Calculated properties

LaO$_4$I (space group P2$_1$/c, monoclinic) / r2SCAN+rVV10 / volume of the conventional unit cell: 1107 Å³ / number of formula units Z: 12
Ba2YAlTe5 (space group Cmc21) / r²SCAN / volume of the conventional unit cell: 1311 Å³ / number of formula units Z: 4 / volume per atom: 36.41 Å³
La2S2Te (space group Immm) / r²SCAN / volume of the conventional unit cell: 361.0 Å³ / number of atoms in the cell: 10
Sn$_4$Ga$_2$Pt$_2$SrBa (space group Amm2, orthorhombic) / GGA-PBEsol / volume of the conventional unit cell (20 atoms): 482.7 Å³
Ag$_6$STeCl$_2$ (space group C2, monoclinic) / PET-MAD-S 1.6 (machine-learned potential) (remark: doubtful: it relaxed to a cell whose proportions differ from the given one's by over 8%) / volume of the conventional unit cell: 469.3 Å³ / number of formula units Z: 2 / volume per atom: 23.46 Å³
PtMnTe$_2$ (space group P$\bar{3}$m1, trigonal) / GGA-PBE / volume of the conventional unit cell: 89.14 Å³ / number of atoms in the cell: 4 / volume per atom: 22.29 Å³
NaClF2 (space group R-3m) / LDA / volume of the conventional unit cell (hexagonal axes): 189.2 Å³ / number of atoms in the cell: 12 / volume per atom: 15.76 Å³
scheelite-type lanthanum orthoarsenate / r²SCAN / volume of the conventional unit cell: 320.0 Å³ / number of formula units Z: 4
YCu2As2 (space group P-3m1) / LAK / volume of the conventional unit cell (Z = 1): 96.72 Å³ / volume per atom: 19.34 Å³
SnGe (space group P6$_3$/mmc, hexagonal) / GFN1-xTB (tight binding) (remark: doubtful: it relaxed to a cell whose proportions differ from the given one's by over 8%) / volume of the conventional unit cell: 85.89 Å³ / number of formula units Z: 2
Al$_8$Co (space group I4/mmm, tetragonal) / SevenNet-0 (machine-learned potential) / volume of the conventional unit cell (18 atoms): 276.3 Å³ / volume per atom: 15.35 Å³
Mo$_3$NbS$_8$ (space group Pmm2, orthorhombic) / LDA / volume of the conventional unit cell: 206.1 Å³ / number of atoms in the cell: 12 / volume per atom: 17.18 Å³
Sn$_2$BaCs$_2$S$_4$ (space group C2/m, monoclinic) / r²SCAN / volume of the conventional unit cell (Z = 2): 609.7 Å³ / volume per atom: 33.87 Å³
Pb$_4$Se$_5$S$_3$ (space group Cm, monoclinic) / GGA-PBEsol / volume of the conventional unit cell: 644.3 Å³ / number of atoms in the cell: 24
Hf$_3$SiGe$_2$O$_{12}$ (space group P2, monoclinic) / GGA-PBE / volume of the conventional unit cell (18 atoms): 356.6 Å³
SnGa$_2$ZnN$_4$ (space group Pm, monoclinic) / PET-OMAD-S (machine-learned potential) / volume of the conventional unit cell: 99.18 Å³ / number of formula units Z: 1
PtGaAl2 (space group Cmcm) / SevenNet-l3i5 (machine-learned potential) / volume of the conventional unit cell (Z = 4): 267.3 Å³ / volume per atom: 16.71 Å³
ZnCa$_4$ (space group I4/mmm, tetragonal) / vdW-DF3-opt1 / volume of the conventional unit cell: 327.8 Å³ / number of atoms in the cell: 10 / volume per atom: 32.78 Å³
Rh$_2$CaB$_2$ (space group I4/mmm, tetragonal) / r²SCAN / volume of the conventional unit cell (Z = 2): 146.3 Å³ / volume per atom: 14.63 Å³
Cu3VSe4 (space group P-43m) / r²SCAN / volume of the conventional unit cell: 174.1 Å³ / number of formula units Z: 1 / volume per atom: 21.77 Å³
CaSrBr$_4$ (space group Cmmm, orthorhombic) / GGA-PBEsol / volume of the conventional unit cell: 423.9 Å³ / number of formula units Z: 2 / volume per atom: 35.32 Å³
delta-Pd2Al3 (space group P-3m1) / PET-OMat-S (machine-learned potential) / volume of the conventional unit cell: 81.31 Å³ / number of atoms in the cell: 5
AlLaSe$_3$ (space group R$\bar{3}$c, rhombohedral) / PET-MAD-S 1.6 (machine-learned potential) / volume of the conventional unit cell (hexagonal axes): 715.9 Å³ / number of atoms in the cell: 30
In2AlGaN3As (space group Pm) / r2SCAN+SOC / volume of the conventional unit cell (8 atoms): 124.6 Å³ / volume per atom: 15.58 Å³